Ba2LaTaO6 (P21/c), +4.5% shear strain between [001] and [010] by r2SCAN meta-GGA → effective mass of electrons 0.83 m_0
Mg5Pd6Bi (Cmmm) by r2SCAN meta-GGA → reflectance at a wavelength of 450 nm 48 %, reflectance at a wavelength of 550 nm 58 %, reflectance at a wavelength of 633 nm 62 %, reflectance at a wavelength of 650 nm 64 %
BaZnGa2Si (Imm2) by r2SCAN meta-GGA → mean imaginary dielectric constant ε₂ due to interband transitions at wavelengths of 800 to 2500 nm 25
alpha-calcium pentafluoroaluminate, F self-interstitial (F_{i}) by HSE06 hybrid DFT → (+/0) charge transition level above the VBM 0.72 eV, (+/0) charge transition level below the CBM 8.91 eV, (0/-) charge transition level above the VBM 2.94 eV, (0/-) charge transition level below the CBM 6.69 eV
VPd (Pmma) by MACE-MPA-0 (machine-learned potential) → bulk elastic modulus 154 GPa
CrCo2Ni (R-3m) by r²SCAN + SOC → Co orbital magnetic moment (spin quantization axis along c) 0.063 μ_B, Ni orbital magnetic moment (spin quantization axis along c) 0.016 μ_B, orbital magnetic moment of cobalt with spins along the a axis 0.064 μ_B, orbital magnetic moment of nickel with spins along the a axis 0.013 μ_B
TlBi2 (P6/mmm), (0001)-oriented surface, half a layer of Tl termination above 2 Bi by r²SCAN+rVV10 → mean tensile surface stress (τ11 + τ22)/2 -0.1 N/m
SrHoInBr6 (P-31c) by r²SCAN+rVV10 (remark: 4f levels left out) → energy above the convex hull 39 meV/atom, density ρ 4.27 g/cm³